| Crystal | Space group | Case | Method | Remark | Result |
|---|---|---|---|---|---|
| Ru<sub>4</sub>FeTa<sub>5</sub> | P4/mmm | - | r²SCAN | - | electronic density of states at the Fermi level N(E<sub>F</sub>) 0.56 per eV per atom |
| SmRh(110) (Pm-3m) contact to gallium telluride (20-1) (C2/m) | - | - | r2SCAN+rVV10 with HSE06 band edges | this method failed a lab check: a barrier's change between two metals on one substrate; 4f levels left out | Schottky barrier Φ<sub>n</sub> 0.89 eV; Schottky barrier Φ<sub>p</sub> 0.76 eV |
| CoCr2SeS3 | Imm2 | at 300 K | r²SCAN | - | median phonon mean free path for heat conduction 170 nm; median heat-carrier speed 3.1 km/s; median lifetime of heat-carrying phonons 46 ps |
| InAu<sub>3</sub>Ca<sub>3</sub> | Pnma | (100) facet, Au-terminated, with In beneath | r²SCAN | - | work function φ 3.70 eV |
| RbMgSbBr6 | P312 | - | r2SCAN+D3(BJ)-ATM | - | lowest zone-center optical phonon frequency (negative if imaginary) 23.19 1/cm; average high-frequency dielectric constant 3.385; polarization-averaged long-wavelength refractive index 1.840; optical birefringence (extraordinary minus ordinary) -0.186 |
| Cs2SnClBr5 | I4mm | - | LDA | - | V/N 31.4 Å3/atom |
| NiBi<sub>12</sub>O<sub>20</sub> | I23 | - | HSE06 | - | V/N 16.1 Å3/atom |
| ScLuAs<sub>2</sub>O<sub>8</sub> | I-4m2 | - | r²SCAN | - | lowest zone-center optical phonon frequency (negative if imaginary) 91.71 1/cm |
| Be<sub>4</sub>S<sub>3</sub>O | P-43m | - | LDA | - | lowest zone-center optical phonon frequency (negative if imaginary) 241.5 1/cm; average high-frequency dielectric constant 5.292; polarization-averaged long-wavelength refractive index 2.300; optical birefringence (extraordinary minus ordinary) 0.000 |
| Y4PdPt3 | Pm | - | r²SCAN | - | electronic density of states at the Fermi level N(E<sub>F</sub>) 0.58 per eV per atom |
| Rb2PbO3 | Cmc21 | holes | r2SCAN + SOC | The holes are so heavy that they may hop rather than move in bands, which the calculation assumes | thermoelectric power at 600 K and a carrier density of 1e+18 cm⁻³ 841 μV K⁻¹; thermoelectric power at 600 K and a carrier density of 1e+19 cm⁻³ 643 μV K⁻¹; thermoelectric power at 600 K and a carrier density of 1e+20 cm⁻³ 444 μV K⁻¹; thermoelectric power at 600 K and a carrier density of 1e+21 cm⁻³ 246 μV K⁻¹ |
| In<sub>2</sub>S<sub>3</sub> | Pbam | sheet, thickness of 2 layers | r2SCAN+D3(BJ) | - | cleavage energy 0.38 J/m² |